## CdCl2·H2O (space group C2/m, #12)
HSE06+D3 results
net magnetic moment: 0.0 μB per atom

## amorphous Si59C41 at 2.348 g/cm³
r2SCAN+rVV10 results
remark: a learned potential made the glass
pressure: -6.5 GPa

## BaMgF4 (space group Cmcm, #63)
r2SCAN results
remark: has imaginary modes
most imaginary phonon frequency: -72 cm-1
highest phonon frequency: 611 cm-1
highest longitudinal phonon frequency at gamma: 611 cm-1

## K4Cu3(HAsO4)2(AsO4)2 (space group P21/c, #14)
HSE06 results
calculated band gap: 4.2 eV

## Na3UGe2Te6 (space group C2/m, #12)
r2SCAN+rVV10 results
electron mass (along a): 2.6 m_e
electron mass (along b): 10 m_e

## VMo3Se8 (space group P-6m2)
r2SCAN+rVV10 results
bulk over shear modulus: 1.73
longitudinal sound speed: 3.60 km/s
transverse sound speed: 2.06 km/s
mean sound speed: 2.28 km/s
Debye temperature: 248 K
minimum lattice thermal conductivity: 0.57 W/(m K)

## SrRh2P4 (space group I4/mmm, #139)
r2SCAN results
unscreened plasma energy of free electrons: 4.46 eV
least unscreened plasma energy over polarisations: 3.63 eV
lowest plasmon: 15.69 eV
sunlight absorbed by an opaque piece: 49 %
daylight through a 10 nm film: 37 %
width of hyperbolic range: 0.00 eV

## Zn3Se2Te (space group C222, #21)
Stillinger-Weber (force field) results
volume: 25 Å³ per atom